Computed values

We ran HSE on orthorhombic TaTlO4 (Pnc2, No. 30) and found that its unit cell volume (12 atoms) is 152.5 Å³.
We ran HISS on tetragonal GaAl3Ba2Te8 (P-42m, No. 111) and found that its unit cell volume is 496.1 Å³, its number of atoms in the cell is 14 and its volume per atom is 35.44 Å³.
We ran HSE on triclinic TaMg2La2Sr2SbO12 (P1, No. 1) and found that its unit cell volume (20 atoms) is 253.2 Å³.
When monoclinic Ge2S3Se (Cm, No. 8) is calculated with r²SCAN+D3(BJ), the unit cell volume is 321.9 Å³ and the number of formula units Z is 2.
When hexagonal MoZr5N6 (P-6m2, No. 187) is calculated with SevenNet-l3i5 (machine-learned potential), the unit cell volume is 142.9 Å³, the number of formula units Z is 1 and the volume per atom is 11.91 Å³.
We ran PET-OMat-S (machine-learned potential) on inverse perovskite InLa3N and found that its unit cell volume is 135.9 Å³ and its number of formula units Z is 1.
We ran optB88-vdW on trigonal In2PSb (P3m1, No. 156) and found that its unit cell volume is 126.8 Å³ and its number of formula units Z is 1.
We ran r²SCAN+rVV10 on SbF3 (C2) and found that its unit cell volume (Z = 4) is 265.6 Å³.
We ran r²SCAN+SOC on rhombohedral Au3Sc4 (R-3m, No. 166) and found that its unit cell volume (hexagonal axes) is 444.8 Å³ and its number of formula units Z is 3.
When 2H-NbLiS2 is calculated with PET-MAD-S 1.6 (machine-learned potential), the unit cell volume is 126.9 Å³ and the number of formula units Z is 2.
We ran MACE-MPA-0 (machine-learned potential) on rhombohedral Ga3Al2P2Bi3 (R3m, No. 160) and found that its unit cell volume (hexagonal axes) is 815.6 Å³, its number of formula units Z is 3 and its volume per atom is 27.19 Å³.
When monoclinic GaIr2 (C2/m, No. 12) is calculated with r²SCAN, the unit cell volume (12 atoms) is 169.4 Å³.